Zr₂SnS₆ (zirconium tin sulfide) (No. 164); r²SCAN+rVV10; unit-cell volume: 205.9 Å³; number of atoms in the cell: 9
IrTe2 (P-3m1); r²SCAN+D3(BJ); unit-cell volume (3 atoms): 72.65 Å³